Computed values

r2SCAN+rVV10 predicts that C13H15NO5S (space group P-1, no. 2) has a volume of 9.2 Å3/atom. r2SCAN+U gives FrMnFeF6 (space group Imma) an average Fr Bader charge of 0.96 e, an average Mn Bader charge of 1.69 e, an average Fe Bader charge of 2.12 e and an average F Bader charge of -0.80 e. r2SCAN+rVV10 with HSE06 band edges predicts that K on Ba's site in Ba6Te3SeS2 (space group C2/m) (site 8j at 0.25 0.33 0.73, in the growth that favours it most) (remark: further charges may be stable) has an E_f(q = 0, EF = E_VBM) of 0.76 eV and an E_f(q = -1, EF = E_VBM) of 1.18 eV. r²SCAN gives Ta4ZnB (space group P4/mcc) a magnitude of e²qQ/h at the Zn site of 3.81 MHz, a highest zero-field quadrupole resonance frequency of the Zn nuclei of 1.14 MHz, a principal component of the electric field gradient at the boron site of 1.17 ×10²¹ V/m², a B-site field-gradient asymmetry parameter of 0.00, a magnitude of e²qQ/h at the B site of 1.15 MHz and a highest zero-field quadrupole resonance frequency of the B nuclei of 0.575 MHz.